Within r2SCAN, TiFeSb (space group Pnma) is found to have a 3d orbital population per Ti atom (occupied states) of 3.0, an occupied Ti 3d band center relative to the Fermi level of -1.99 eV, a 3d orbital population per Fe atom (occupied states) of 6.9, an occupied Fe 3d band center relative to the Fermi level of -2.47 eV, a 5s orbital population per Sb atom (occupied states) of 1.5 and an occupied Sb 5s band center relative to the Fermi level of -10.87 eV.
Within r2SCAN, Ba₅Ru₂O₉Cl₂ (space group P6₃/mmc) is found to have a 5p orbital population per Ba atom (occupied states) of 5.9, an occupied Ba 5p band center relative to the valence band maximum of -11.63 eV, a 4d orbital population per Ru atom (occupied states) of 5.6, an occupied Ru 4d band center relative to the valence band maximum of -4.06 eV, a 2p orbital population per O atom (occupied states) of 5.1 and an occupied O 2p band center relative to the valence band maximum of -2.65 eV.
Within r2SCAN, Ag2SeS (space group Cm) is found to have a 4d orbital population per Ag atom (occupied states) of 9.6, an occupied Ag 4d band center relative to the Fermi level of -4.21 eV, a 4p orbital population per Se atom (occupied states) of 4.6, an occupied Se 4p band center relative to the Fermi level of -3.02 eV, a 3p orbital population per S atom (occupied states) of 4.8 and an occupied S 3p band center relative to the Fermi level of -3.13 eV.
LaMn6GaGe5 (space group Amm2) was studied in r2SCAN, where its 4p orbital population per Ge atom (occupied states) equals 3.0 and its occupied Ge 4p band center relative to the Fermi level equals -3.23 eV.